First-principles data

SrAg2S2 [P-3m1], (0001) surface, ending in Ag over S; r²SCAN; position of filled surface states above the valence band edge: 0.33 eV; average surface stress (fxx + fyy)/2 (positive in tension): 0.1 N/m